Calculations on C5Si3W2 in Imm2 ([010] axis strained by +3%, remaining dimensions unchanged) with LDA yield a density of states within about 0.2 eV of the Fermi level of 0.405 states/eV per atom.
Calculations on ordered Ag2PbSe1.5S1.5 in Cm (1/1 SL) with r2SCAN yield a formation energy of -0.17 eV per atom.
Calculations on an O_i center in GeO6Se2 in Pa-3 with r²SCAN with HSE06 band edges yield an emission width at 300 K (hole capture at charge -2) of 0.65 eV.
Calculations on a nearest-neighbor Mg_Hf–Al_Hf pair in baddeleyite-type HfO2 with r2SCAN (remark: the host may rearrange around Al_Hf–Mg_Hf(0); the host may rearrange around Al_Hf–Mg_Hf(-1)) yield a transition level above valence band (0/-1) of 0.19 eV.
Calculations on HfO8Tc3 in Cm with r2SCAN yield a magnetic moment of 0.00 μB per atom.
With r2SCAN, we obtain for BFeV in P-62m a log moment slope with log volume of 3.86 and a hydrostatic bulk modulus of 248 GPa.
Calculations on Ga3Zr5 in P63/mcm with r2SCAN yield a magnon bandwidth of 216 meV.
Calculations on Ba2CaV2O8 in R-3m (on the lattice of Ba2SrV2O8) with r²SCAN+D3(BJ) yield a theoretical band gap of 4.18 eV.
With r2SCAN, we obtain for BiInO3 in Pnma a highest polar longitudinal frequency of 594 cm-1.
With r2SCAN, we obtain for InO3Y in P63cm (evaluated at temperature T = 300 K) a lattice thermal conductivity (a) of 12 W/(m K), a lattice thermal conductivity (b) of 12 W/(m K) and a lattice thermal conductivity (c) of 13 W/(m K).
With r²SCAN+rVV10, we obtain for In3Te in P63/mmc a resistivity times mean free path along worst axis of 19.7 ×10⁻¹⁶ Ω m².
With PBEsol, we obtain for LiSn2Cl5 in P1 (+1% biaxial strain in the (001) plane) a lattice constant a of 5.594 Å, a lattice constant b of 6.569 Å, a lattice constant c of 6.778 Å, a density of 3.224 g/cm³, a mean distance to the nearest neighbour of 2.549 Å and a shortest distance from Cl to its first shell of neighbours of 2.444 Å.